First-principles data

ordered Al0.5In0.5 (Amm2, orthorhombic) / r2SCAN meta-GGA (remark: doubtful: it includes the strain energy of another functional's geometry) / ΔE relative to the Pmma configuration 11.88 meV atom⁻¹